At the r2SCAN+U+rVV10 level, Li4VBr6F (Cm) shows a net magnetic moment of 0.00 μB per formula unit.

At the r²SCAN level, MgNiPt2 (P4/mmm) shows a magnetic moment per formula unit of 1.21 μB.

According to r²SCAN, CaZnS2 (P63mc) has a total magnetic moment per formula unit of 0.00 μB.

At the r2SCAN+rVV10 level, InAl3N4 (Pmn21) shows a magnetic moment per formula unit of 0.00 μB.

According to r²SCAN, Mg3NbB6 (R3m) has a magnetic moment of 0.00 μB per formula unit.

According to PBE, YAlSi (Cmcm) has a net moment of 0.00 μB/formula unit.

At the r2SCAN+rVV10 level, Cs2GaTaSe4S (C2) shows a magnetic moment of 0.00 μB/formula unit.

According to r2SCAN+U, AgMnO3 (P-1) has a magnetic moment per formula unit of 2.0 μB.